DFT results

AlAs (space group P42/mnm) | r²SCAN | unit-cell volume: 191.8 Å³ | number of formula units Z: 4
V2Sr5N6 (space group C2/c) | r²SCAN | cell volume V (Z = 4): 903.8 Å³ | volume per atom: 17.38 Å³
MoHfP (space group P-62m) | r²SCAN | cell volume V: 140.5 Å³ | number of formula units Z: 3 | volume per atom: 15.61 Å³
CuPt-ordered In2PAs (space group R3m) | LDA | unit cell volume (hexagonal axes, 12 atoms): 317.3 Å³
Mn2BaO3 (space group Immm) | r²SCAN | cell volume (12 atoms): 167.6 Å³
Sr3AsCl3 (space group Pm-3m) | GGA-PBE | cell volume V (Z = 1): 229.0 Å³ | volume per atom: 32.71 Å³
GeSSe (space group C2/m) | rev-vdW-DF2 | unit cell volume: 328.7 Å³ | number of atoms in the cell: 12
Sn3S2Te (space group P-3m1) | r²SCAN | unit cell volume (6 atoms): 161.4 Å³
CsAg2F6 (space group R-3) | r²SCAN | unit cell volume (hexagonal axes): 970.4 Å³ | number of atoms in the cell: 54 | volume per atom: 17.97 Å³
Ca2SrSb2 (space group P-3m1) | GGA-PBEsol | conventional cell volume: 175.3 Å³ | number of formula units Z: 1
BaKP5 (space group Imm2) | r2SCAN+rVV10 | cell volume V (14 atoms): 404.5 Å³ | volume per atom: 28.89 Å³
Al5In (space group C2/m) | GGA-PBEsol | unit cell volume: 212.5 Å³ | number of atoms in the cell: 12
Ca2N (space group R-3m) | r2SCAN+rVV10 | unit cell volume (hexagonal axes, Z = 3): 213.1 Å³
Mg2NbPb (space group C2/m) | LDA | conventional cell volume (Z = 2): 156.9 Å³
SrIr2Ga2 (space group Fddd) | r²SCAN | unit-cell volume: 817.6 Å³ | number of atoms in the cell: 40
Co8V3Ti (space group P-4m2) | r²SCAN | unit cell volume (12 atoms): 143.6 Å³ | volume per atom: 11.97 Å³
B4NP2As (space group Amm2) | GGA-PBEsol | unit-cell volume (16 atoms): 170.0 Å³
AlCoNbLi (space group P42/mmc) | r²SCAN | cell volume: 107.2 Å³ | number of atoms in the cell: 8 | volume per atom: 13.40 Å³
hcp Ho (space group P63/mmc) | HSEsol | conventional cell volume: 62.04 Å³ | number of atoms in the cell: 2 | volume per atom: 31.02 Å³
NiCo8Fe (space group P3m1) | EAM (force field) | unit-cell volume: 111.3 Å³ | number of formula units Z: 1
SiGe5N8 (space group Pm) | HSE | unit-cell volume: 166.8 Å³ | number of formula units Z: 1
BiSn2Pt3Hf2Lu (space group P-4m2) | r²SCAN | unit cell volume: 399.6 Å³ | number of formula units Z: 2
PbAl2HgBr4 (space group C2/m) | GGA-PBEsol | unit cell volume: 498.6 Å³ | number of atoms in the cell: 16 | volume per atom: 31.16 Å³
PbSr4TeSe4 (space group I4/m) | r²SCAN | unit cell volume (20 atoms): 638.5 Å³
B2 RhFe (space group Pm-3m) | GGA-PBEsol | cell volume V: 26.05 Å³ | number of formula units Z: 1
FeOCl (space group Pmmn) | r²SCAN | cell volume: 101.3 Å³ | number of atoms in the cell: 6 | volume per atom: 16.88 Å³
ScYAsTe (space group Cm) | MACE-MPA-0 (machine-learned potential) | cell volume V: 601.4 Å³ | number of formula units Z: 6
ZnNiY2 (space group P4/mmm) | r²SCAN | cell volume (Z = 1): 83.21 Å³
BaSn2O3 (space group Cmcm) | MACE-MPA-0 (machine-learned potential) | conventional cell volume (24 atoms): 524.0 Å³ | volume per atom: 21.83 Å³
Zn3Al2Te6 (space group C2) | r2SCAN+rVV10 | unit cell volume: 651.4 Å³ | number of formula units Z: 2
Pb4SSeTe2 (space group C2) | HSE | cell volume V: 1017 Å³ | number of formula units Z: 4
ZnHg3CdSe5 (space group R3m) | optB88-vdW | volume of the unit cell (hexagonal axes, 30 atoms): 872.3 Å³